Task: estimate the r2SCAN+rVV10 result for Rb4 S1 Se1 [R-3m].
Answer: electrons per atom (filled shells, Rb 4p) 6.0, band centre from the valence band top (filled shells, Rb 4p) -10.71 eV, electrons per atom (filled shells, Se 4p) 5.4, band centre from the valence band top (filled shells, Se 4p) -0.25 eV, electrons per atom (filled shells, S 3p) 5.4 and band centre from the valence band top (filled shells, S 3p) -0.34 eV

Task: estimate the r2SCAN+rVV10 result for Li2 Nb1 O4 Ta1(100) [Pmma].
Answer: surface energy 1.4 J/m2

Q: What does r²SCAN give for H7 Mg2 Pu1 [P41212]?
A: The magnetisation is 0.66 T.

Q: What does r2SCAN+rVV10 give for Bi3 In1 S6 [Cmc21]?
A: The electron mass (along a) is 0.46 m_e, the electron mass (along b) is 0.61 m_e and the electron mass (along c) is 1.2 m_e.

Task: estimate the HSE06 result for Ce1 O1 Se2 Sn1 [P4/nmm].
Answer: theoretical band gap 0.0 eV

Q: What does r2SCAN+rVV10 give for Bi6 Se10 Sn1 [R-3m]?
A: The mean on site force constant (Bi) is 85 N/m, the mean on site force constant (Sn) is 51 N/m and the mean on site force constant (Se) is 72 N/m.

Task: estimate the r²SCAN result for Ga1 Ir4 Si3 Zr2 [P-4m2].
Answer: mean Bader charge (Zr) 1.82 e, mean Bader charge (Ir) -2.04 e, mean Bader charge (Ga) 0.56 e and mean Bader charge (Si) 1.32 e

Task: estimate the r²SCAN result for Al4 Au2 Zr3 [C2/m].
Answer: energy of formation -0.6 eV/atom

Q: What does r²SCAN give for Ga2 Rh1 Ti5 [I4/mmm]?
A: The elastic constant (C11) is 213 GPa, the elastic constant (C12) is 99.1 GPa, the elastic constant (C13) is 114 GPa, the elastic constant (C33) is 167 GPa, the elastic constant (C44) is 76.0 GPa and the elastic constant (C66) is 47.2 GPa.

Q: What does HSE06 give for the complex formed by N-site O and Al-site Ca in wurtzite aluminum nitride [P63mc] (remark: at or just beyond a band edge in HSE06)?
A: The transition level above valence band (0/-2) is 5.80 eV and the transition level below conduction band (0/-2) is -0.20 eV.

Q: What does r2SCAN+rVV10 give for 4H(b)-tantalum diselenide?
A: The mean Bader basin volume (Ta) is 13.7 Å³ and the mean Bader basin volume (Se) is 26.2 Å³.

Q: What does HSE06 give for InGa6P4Sb3 [Cm] (on the lattice of InGa6As4Sb3)?
A: The theoretical band gap is 0.3 eV.

Q: What does r²SCAN give for As1 K1 P2 Zn4 [R-3m]?
A: The vibrational free energy (50 K) is 29 meV/atom, the vibrational free energy (100 K) is 24 meV/atom, the vibrational free energy (200 K) is 2 meV/atom, the vibrational free energy (298 K) is -30 meV/atom, the vibrational free energy (600 K) is -173 meV/atom and the vibrational free energy (1000 K) is -422 meV/atom.

Q: What does r²SCAN give for Ti5MoAl2 [Amm2]?
A: The density is 4.96 g/cm³, the cohesive energy is 4.84 eV/atom and the states at Fermi level is 0.74 per eV per atom.

Task: estimate the r²SCAN result for Zn4Si2O7(OH)2·H2O [Imm2] (remark: signs depend on the cell's orientation).
Answer: ions' part of the Pockels coefficient (r13) -0.75 pm/V, ions' part of the Pockels coefficient (r33) -0.29 pm/V, ions' part of the Pockels coefficient (r42) 0.40 pm/V, ions' part of the Pockels coefficient (r51) -0.46 pm/V and ions' part of the Pockels coefficient (r23) -0.08 pm/V

Task: estimate the G0W0 from r2SCAN (with r2SCAN's spin-orbit coupling added) result for gallium(II) sulfide (GaS) [R-3m].
Answer: theoretical least direct gap by G0W0 with spin-orbit coupling 2.94 eV and theoretical excess of the least direct gap over the band gap by G0W0 with spin-orbit coupling 0.28 eV